DFT results

formula; symmetry; theory; result
AgInTe2 chalcopyrite; -; PBE; "cell volume V (Z = 4) 562.5 Å³; volume per atom 35.16 Å³"
WNiP6; C2/m; r2SCAN; "volume of the conventional unit cell 523.2 Å³; number of atoms in the cell 32"
half-Heusler TiRuSb; F-43m; r2SCAN; unit-cell volume (Z = 4) 229.9 Å³
InGaSb2; P-4m2; PBEsol; "cell volume V 100.0 Å³; number of formula units Z 1"
LaNiO3; P2_1/m; HSE06; volume of the conventional unit cell (Z = 4) 264.6 Å³
RuCo2Ni2Si10; R-3m; SevenNet-l3i5 (machine-learned potential); cell volume V (hexagonal axes, Z = 3) 604.6 Å³
SrSO3; R3m; r2SCAN; "unit-cell volume (hexagonal axes) 225.4 Å³; number of formula units Z 3"
CuPd2In; Fm-3m; HSE06; unit-cell volume (Z = 4) 247.3 Å³
Ti4Pt3NiSi8; Pm; PBE; unit cell volume (Z = 1) 245.6 Å³
YAg2Zn2V3O12; I41/acd; r2SCAN; volume of the unit cell (Z = 8) 1926 Å³
Hf2ZrS4Se2; C2/m; PBE+D3(BJ); "volume of the unit cell (Z = 2) 407.3 Å³; volume per atom 22.63 Å³"
HfZr2TiO8; Pmm2; CHGNet 0.3.0 (machine-learned potential); "unit cell volume 134.8 Å³; number of formula units Z 1"